Compound & Functional & Remark & Valence band offset [eV] & Conduction band edge offset [eV] \\
\hline
MgZnSeTe on Ga3InP3Sb (ε = +2.25%) with cation-first stacking & our DFT code (PBE) & positive if it keeps its carrier in the second material & 0.842 & 0.151 \\
Al3InAs2Sb2 on GaSb (ε = +0%) with cation-first stacking & VASP (LAK) & positive if it keeps its carrier in the second material & 0.521 & -0.0412 \\